When holes in SrAg2GeSe2S2 (C2) is calculated with r2SCAN+SOC (remark: The undoped crystal's own electrons and holes change the coefficient by 10 μV/K or more up to 10¹⁸ per cm³ at 900 K, and the second set's often at heavier doping and lower temperature too. Those values hang on the gap, and on giving electrons and holes the same relaxation time. r2SCAN usually makes a gap too narrow. HSE06 gives these bands a gap of 1.09 eV), the Seebeck coefficient at 600 K (doping 1e+18 per cm³) is 472 μV/K, the Seebeck coefficient at 600 K (doping 1e+19 per cm³) is 284 μV/K and the Seebeck coefficient at 600 K (doping 1e+20 per cm³) is 116 μV/K.
We ran HSE06+SOC on holes in Cd2SnGeP4 (I-4) and found that its Seebeck coefficient at 600 K (doping 1e+18 per cm³) is 597 μV/K, its Seebeck coefficient at 600 K (doping 1e+19 per cm³) is 402 μV/K, its Seebeck coefficient at 600 K (doping 1e+20 per cm³) is 224 μV/K and its Seebeck coefficient at 600 K (doping 1e+21 per cm³) is 91 μV/K.
We ran r2SCAN+SOC on electrons in La4O4Se2S (Amm2) and found that its Seebeck coefficient at 600 K (doping 1e+18 per cm³) is -599 μV/K, its Seebeck coefficient at 600 K (doping 1e+19 per cm³) is -403 μV/K, its Seebeck coefficient at 600 K (doping 1e+20 per cm³) is -219 μV/K and its Seebeck coefficient at 600 K (doping 1e+21 per cm³) is -76 μV/K.
When hole-type charge carriers in AgTeSe3 (C2/m) is calculated with r2SCAN+SOC (remark: The undoped crystal's own electrons and holes change the coefficient by 10 μV/K or more up to 10²⁰ per cm³ at 300 K, up to 10²⁰ at 600 K and up to 10²¹ at 900 K, and the second set's often at heavier doping and lower temperature too. Those values, of which some even have their sign reversed, hang on the overlap, and on giving electrons and holes the same relaxation time. r2SCAN can close a real gap. HSE06 gives these bands a gap of 0.16 eV), the Seebeck coefficient at 600 K (doping 1e+18 per cm³) is -35 μV/K, the Seebeck coefficient at 600 K (doping 1e+19 per cm³) is -31 μV/K, the Seebeck coefficient at 600 K (doping 1e+20 per cm³) is 6 μV/K and the Seebeck coefficient at 600 K (doping 1e+21 per cm³) is 38 μV/K.
When electrons in ZnMoO4 (P2/c) is calculated with r2SCAN+SOC, the Seebeck coefficient at 600 K (doping 1e+18 per cm³) is -632 μV/K, the Seebeck coefficient at 600 K (doping 1e+19 per cm³) is -434 μV/K, the Seebeck coefficient at 600 K (doping 1e+20 per cm³) is -243 μV/K and the Seebeck coefficient at 600 K (doping 1e+21 per cm³) is -96 μV/K.
We ran r2SCAN+SOC on hole-type charge carriers in Ca2ZnBi2 (Cmc21) (remark: The undoped crystal's own electrons and holes change the coefficient by 10 μV/K or more up to 10¹⁹ per cm³ at 300 K, up to 10²⁰ at 600 K and up to 10²⁰ at 900 K, and the second set's often at heavier doping and lower temperature too. Those values, of which some even have their sign reversed, hang on the overlap, and on giving electrons and holes the same relaxation time. r2SCAN can close a real gap. HSE06 gives these bands no gap) and found that its Seebeck coefficient at 600 K (doping 1e+18 per cm³) is -19 μV/K, its Seebeck coefficient at 600 K (doping 1e+19 per cm³) is -11 μV/K, its Seebeck coefficient at 600 K (doping 1e+20 per cm³) is 55 μV/K and its Seebeck coefficient at 600 K (doping 1e+21 per cm³) is 31 μV/K.
When electron carriers in CsSb2F7 (C2/c) is calculated with r2SCAN+SOC, the Seebeck coefficient at 600 K (doping 1e+18 per cm³) is -649 μV/K, the Seebeck coefficient at 600 K (doping 1e+19 per cm³) is -451 μV/K, the Seebeck coefficient at 600 K (doping 1e+20 per cm³) is -255 μV/K and the Seebeck coefficient at 600 K (doping 1e+21 per cm³) is -75 μV/K.
We ran HSE06+SOC on hole-type charge carriers in Ba2Y2O5 (P4/mmm) and found that its Seebeck coefficient at 600 K (doping 1e+18 per cm³) is 692 μV/K, its Seebeck coefficient at 600 K (doping 1e+19 per cm³) is 494 μV/K, its Seebeck coefficient at 600 K (doping 1e+20 per cm³) is 301 μV/K and its Seebeck coefficient at 600 K (doping 1e+21 per cm³) is 155 μV/K.
We ran HSE06+SOC on hole-type charge carriers in scheelite-type bismuth(III) arsenate and found that its Seebeck coefficient at 600 K (doping 1e+18 per cm³) is 727 μV/K, its Seebeck coefficient at 600 K (doping 1e+19 per cm³) is 528 μV/K, its Seebeck coefficient at 600 K (doping 1e+20 per cm³) is 332 μV/K and its Seebeck coefficient at 600 K (doping 1e+21 per cm³) is 149 μV/K.
When hole-type charge carriers in Ba3Si2As4 (C2/c) is calculated with r2SCAN+SOC (remark: The undoped crystal's own electrons and holes change the coefficient by 10 μV/K or more up to 10¹⁹ per cm³ at 900 K, and the second set's often at heavier doping and lower temperature too. Those values hang on the gap, and on giving electrons and holes the same relaxation time. r2SCAN usually makes a gap too narrow. HSE06 gives these bands a gap of 1.32 eV), the Seebeck coefficient at 600 K (doping 1e+18 per cm³) is 723 μV/K, the Seebeck coefficient at 600 K (doping 1e+19 per cm³) is 525 μV/K, the Seebeck coefficient at 600 K (doping 1e+20 per cm³) is 327 μV/K and the Seebeck coefficient at 600 K (doping 1e+21 per cm³) is 136 μV/K.
We ran r2SCAN+SOC on electron carriers in AgAlGeTe4 (I-4) (remark: The undoped crystal's own electrons and holes change the coefficient by 10 μV/K or more up to 10¹⁸ per cm³ at 600 K and up to 10¹⁹ at 900 K, and the second set's often at heavier doping and lower temperature too. Those values hang on the gap, and on giving electrons and holes the same relaxation time. r2SCAN usually makes a gap too narrow. HSE06 gives these bands a gap of 0.88 eV) and found that its Seebeck coefficient at 600 K (doping 1e+18 per cm³) is -437 μV/K, its Seebeck coefficient at 600 K (doping 1e+19 per cm³) is -280 μV/K, its Seebeck coefficient at 600 K (doping 1e+20 per cm³) is -114 μV/K and its Seebeck coefficient at 600 K (doping 1e+21 per cm³) is -62 μV/K.
When hole-type charge carriers in antimony tritelluride (P-3m1) is calculated with r2SCAN+SOC (remark: The undoped crystal's own electrons and holes change the coefficient by 10 μV/K or more up to 10¹⁸ per cm³ at 300 K, up to 10¹⁹ at 600 K and up to 10²⁰ at 900 K, and the second set's often at heavier doping and lower temperature too. Those values hang on the gap, and on giving electrons and holes the same relaxation time. r2SCAN usually makes a gap too narrow. HSE06 gives these bands a gap of 0.16 eV), the Seebeck coefficient at 600 K (doping 1e+18 per cm³) is 21 μV/K, the Seebeck coefficient at 600 K (doping 1e+19 per cm³) is 179 μV/K, the Seebeck coefficient at 600 K (doping 1e+20 per cm³) is 182 μV/K and the Seebeck coefficient at 600 K (doping 1e+21 per cm³) is 87 μV/K.
We ran r2SCAN+SOC on electrons in Cu2ScGaO4 (P-3m1) and found that its Seebeck coefficient at 600 K (doping 1e+18 per cm³) is -497 μV/K, its Seebeck coefficient at 600 K (doping 1e+19 per cm³) is -301 μV/K and its Seebeck coefficient at 600 K (doping 1e+20 per cm³) is -127 μV/K.
When electron carriers in Sr2MgSbAs (Cmc21) is calculated with r2SCAN+SOC, the Seebeck coefficient at 600 K (doping 1e+18 per cm³) is -509 μV/K, the Seebeck coefficient at 600 K (doping 1e+19 per cm³) is -314 μV/K, the Seebeck coefficient at 600 K (doping 1e+20 per cm³) is -147 μV/K and the Seebeck coefficient at 600 K (doping 1e+21 per cm³) is -65 μV/K.
We ran r2SCAN+SOC on hole-type charge carriers in La2MoO6 (I41/acd) and found that its Seebeck coefficient at 600 K (doping 1e+18 per cm³) is 810 μV/K, its Seebeck coefficient at 600 K (doping 1e+19 per cm³) is 612 μV/K, its Seebeck coefficient at 600 K (doping 1e+20 per cm³) is 413 μV/K and its Seebeck coefficient at 600 K (doping 1e+21 per cm³) is 214 μV/K.
When electron carriers in α-YDS is calculated with HSE06+SOC, the Seebeck coefficient at 600 K (doping 1e+18 per cm³) is -515 μV/K, the Seebeck coefficient at 600 K (doping 1e+19 per cm³) is -319 μV/K and the Seebeck coefficient at 600 K (doping 1e+20 per cm³) is -139 μV/K.
When holes in Ba2ZnBiSb (Cmc21) is calculated with r2SCAN+SOC (remark: The undoped crystal's own electrons and holes change the coefficient by 10 μV/K or more up to 10¹⁸ per cm³ at 300 K, up to 10¹⁹ at 600 K and up to 10¹⁹ at 900 K, and the second set's often at heavier doping and lower temperature too. Those values, of which some even have their sign reversed, hang on the gap, and on giving electrons and holes the same relaxation time. r2SCAN usually makes a gap too narrow. HSE06 gives these bands a gap of 0.25 eV), the Seebeck coefficient at 600 K (doping 1e+18 per cm³) is 20 μV/K, the Seebeck coefficient at 600 K (doping 1e+19 per cm³) is 225 μV/K, the Seebeck coefficient at 600 K (doping 1e+20 per cm³) is 130 μV/K and the Seebeck coefficient at 600 K (doping 1e+21 per cm³) is 33 μV/K.
We ran r2SCAN+SOC on hole-type charge carriers in CdInSbSe (R3m) (remark: The undoped crystal's own electrons and holes change the coefficient by 10 μV/K or more up to 10¹⁸ per cm³ at 300 K, up to 10¹⁹ at 600 K and up to 10²⁰ at 900 K, and the second set's often at heavier doping and lower temperature too. Those values, of which some even have their sign reversed, hang on the gap, and on giving electrons and holes the same relaxation time. r2SCAN usually makes a gap too narrow. HSE06 gives these bands a gap of 0.18 eV) and found that its Seebeck coefficient at 600 K (doping 1e+18 per cm³) is 7 μV/K, its Seebeck coefficient at 600 K (doping 1e+19 per cm³) is 140 μV/K and its Seebeck coefficient at 600 K (doping 1e+20 per cm³) is 109 μV/K.
When electron carriers in orpiment (diarsenic trisulfide) is calculated with HSE06+SOC, the Seebeck coefficient at 600 K (doping 1e+18 per cm³) is -710 μV/K, the Seebeck coefficient at 600 K (doping 1e+19 per cm³) is -512 μV/K, the Seebeck coefficient at 600 K (doping 1e+20 per cm³) is -314 μV/K and the Seebeck coefficient at 600 K (doping 1e+21 per cm³) is -123 μV/K.
When electron carriers in LaAg2BiO2Se2 (P4mm) is calculated with HSE06+SOC, the Seebeck coefficient at 600 K (doping 1e+18 per cm³) is -410 μV/K, the Seebeck coefficient at 600 K (doping 1e+19 per cm³) is -220 μV/K and the Seebeck coefficient at 600 K (doping 1e+20 per cm³) is -77 μV/K.
We ran HSE06+SOC on hole-type charge carriers in trisodium borate (P21/c) (remark: The holes are so heavy that they may hop rather than move in bands, which the calculation assumes) and found that its Seebeck coefficient at 600 K (doping 1e+18 per cm³) is 832 μV/K, its Seebeck coefficient at 600 K (doping 1e+19 per cm³) is 634 μV/K, its Seebeck coefficient at 600 K (doping 1e+20 per cm³) is 435 μV/K and its Seebeck coefficient at 600 K (doping 1e+21 per cm³) is 238 μV/K.
We ran r2SCAN+SOC on hole-type charge carriers in Ba2Pb (Pnma) (remark: The undoped crystal's own electrons and holes change the coefficient by 10 μV/K or more up to 10¹⁸ per cm³ at 300 K, up to 10¹⁹ at 600 K and up to 10²⁰ at 900 K, and the second set's often at heavier doping and lower temperature too. Those values, of which some even have their sign reversed, hang on the gap, and on giving electrons and holes the same relaxation time. r2SCAN usually makes a gap too narrow) and found that its Seebeck coefficient at 600 K (doping 1e+18 per cm³) is -44 μV/K, its Seebeck coefficient at 600 K (doping 1e+19 per cm³) is 119 μV/K, its Seebeck coefficient at 600 K (doping 1e+20 per cm³) is 180 μV/K and its Seebeck coefficient at 600 K (doping 1e+21 per cm³) is 74 μV/K.
When hole-type charge carriers in hafnium tungstate (P-3m1) is calculated with HSE06+SOC, the Seebeck coefficient at 600 K (doping 1e+18 per cm³) is 844 μV/K, the Seebeck coefficient at 600 K (doping 1e+19 per cm³) is 646 μV/K, the Seebeck coefficient at 600 K (doping 1e+20 per cm³) is 447 μV/K and the Seebeck coefficient at 600 K (doping 1e+21 per cm³) is 250 μV/K.
When electron carriers in sulphohalite (Na6(SO4)2ClF) is calculated with r2SCAN+SOC, the Seebeck coefficient at 600 K (doping 1e+18 per cm³) is -507 μV/K, the Seebeck coefficient at 600 K (doping 1e+19 per cm³) is -311 μV/K and the Seebeck coefficient at 600 K (doping 1e+20 per cm³) is -134 μV/K.
When electron carriers in Zn2Si2AsP3 (C2) is calculated with HSE06+SOC, the Seebeck coefficient at 600 K (doping 1e+18 per cm³) is -570 μV/K, the Seebeck coefficient at 600 K (doping 1e+19 per cm³) is -374 μV/K, the Seebeck coefficient at 600 K (doping 1e+20 per cm³) is -190 μV/K and the Seebeck coefficient at 600 K (doping 1e+21 per cm³) is -65 μV/K.
We ran r2SCAN+SOC on electrons in AgMg2F5 (Cmcm) and found that its Seebeck coefficient at 600 K (doping 1e+18 per cm³) is -514 μV/K, its Seebeck coefficient at 600 K (doping 1e+19 per cm³) is -318 μV/K and its Seebeck coefficient at 600 K (doping 1e+20 per cm³) is -140 μV/K.
When hole-type charge carriers in LiCaSb (Pnma) is calculated with r2SCAN+SOC (remark: The undoped crystal's own electrons and holes change the coefficient by 10 μV/K or more up to 10¹⁸ per cm³ at 900 K, and the second set's often at heavier doping and lower temperature too. Those values hang on the gap, and on giving electrons and holes the same relaxation time. r2SCAN usually makes a gap too narrow. HSE06 gives these bands a gap of 1.06 eV), the Seebeck coefficient at 600 K (doping 1e+18 per cm³) is 453 μV/K, the Seebeck coefficient at 600 K (doping 1e+19 per cm³) is 264 μV/K and the Seebeck coefficient at 600 K (doping 1e+20 per cm³) is 121 μV/K.
When holes in Sn4TeSe2S (P2/m) is calculated with r2SCAN+SOC (remark: The undoped crystal's own electrons and holes change the coefficient by 10 μV/K or more up to 10¹⁹ per cm³ at 300 K, up to 10²⁰ at 600 K and up to 10²⁰ at 900 K, and the second set's often at heavier doping and lower temperature too. Those values, of which some even have their sign reversed, hang on the overlap, and on giving electrons and holes the same relaxation time. r2SCAN can close a real gap. HSE06 gives these bands no gap), the Seebeck coefficient at 600 K (doping 1e+18 per cm³) is -31 μV/K, the Seebeck coefficient at 600 K (doping 1e+19 per cm³) is -21 μV/K, the Seebeck coefficient at 600 K (doping 1e+20 per cm³) is 88 μV/K and the Seebeck coefficient at 600 K (doping 1e+21 per cm³) is 79 μV/K.
We ran r2SCAN+SOC on electron carriers in AgCuZnGeTe4 (I-4) (remark: The undoped crystal's own electrons and holes change the coefficient by 10 μV/K or more up to 10²⁰ per cm³ at 300 K, up to 10²⁰ at 600 K and up to 10²⁰ at 900 K, and the second set's often at heavier doping and lower temperature too. Those values hang on the overlap, and on giving electrons and holes the same relaxation time. r2SCAN can close a real gap. HSE06 gives these bands a gap of 0.19 eV) and found that its Seebeck coefficient at 600 K (doping 1e+18 per cm³) is -12 μV/K, its Seebeck coefficient at 600 K (doping 1e+19 per cm³) is -15 μV/K, its Seebeck coefficient at 600 K (doping 1e+20 per cm³) is -45 μV/K and its Seebeck coefficient at 600 K (doping 1e+21 per cm³) is -53 μV/K.
We ran HSE06+SOC on hole-type charge carriers in RhTeCl (C2/m) and found that its Seebeck coefficient at 600 K (doping 1e+18 per cm³) is 724 μV/K, its Seebeck coefficient at 600 K (doping 1e+19 per cm³) is 526 μV/K, its Seebeck coefficient at 600 K (doping 1e+20 per cm³) is 331 μV/K and its Seebeck coefficient at 600 K (doping 1e+21 per cm³) is 159 μV/K.
When electron carriers in witherite (barium carbonate) is calculated with HSE06+SOC, the Seebeck coefficient at 600 K (doping 1e+18 per cm³) is -571 μV/K, the Seebeck coefficient at 600 K (doping 1e+19 per cm³) is -374 μV/K, the Seebeck coefficient at 600 K (doping 1e+20 per cm³) is -187 μV/K and the Seebeck coefficient at 600 K (doping 1e+21 per cm³) is -56 μV/K.
When hole-type charge carriers in Sr3Ti2O5F4 (I4/mmm) is calculated with HSE06+SOC, the Seebeck coefficient at 600 K (doping 1e+18 per cm³) is 669 μV/K, the Seebeck coefficient at 600 K (doping 1e+19 per cm³) is 471 μV/K, the Seebeck coefficient at 600 K (doping 1e+20 per cm³) is 274 μV/K and the Seebeck coefficient at 600 K (doping 1e+21 per cm³) is 92 μV/K.